DFT results

| formula | space group | case | theory | remark | electron effective mass [m₀] |
|---|---|---|---|---|---|
| triclinic InPS3Se | P1 | - | rSCAN | doubtful | 0.38 |
| orthorhombic HfNaCsSe3 | Cmcm | - | r2SCAN+rVV10 | - | 0.56 |
| orthorhombic ZnCeSr2S5 | Cmc2_1 | - | r²SCAN | - | 37.00 |
| cubic ordered InP0.875As0.125 | F-43m | - | PBEsol | - | 0.03 |
| cubic TiAg3LiSe4 | P-43m | - | HSE06 | - | 1.98 |
| Sr2CaWO6 | Pmmn | - | r²SCAN | - | 1.10 |
| Rb3DyBi2Te6 | C2/m | - | r2SCAN+rVV10 | - | 0.45 |
| Sm2B4O9 | P-1 | - | r²SCAN | - | 5.70 |
| Mn3WO6 | R3 | - | r2SCAN+U | - | 1.80 |
| orthorhombic Au2SrSiS4 | I222 | - | PBEsol | - | 0.29 |
| trigonal RuLiKBr6 | P312 | - | r2SCAN+rVV10 | - | 10.00 |
| monoclinic GaAl2Te3 | C2/m | - | MGGAC | doubtful | 0.50 |
| triclinic vanadia (V2O5) | P-1 | - | LDA | - | 2.71 |
| rhombohedral TaLaCa2O6 | R-3 | - | mBJ | - | 2.79 |
| trigonal CrPrTeO6 | P-31c | - | r2SCAN+U | - | 0.87 |
| tetragonal Al4Ga2P3Sb3 | P-4m2 | -3.6% biaxial strain in the (001) plane, other dimensions held | PBEsol+D3 | doubtful: the gap is so narrow that the bands may be inverted | 0.26 |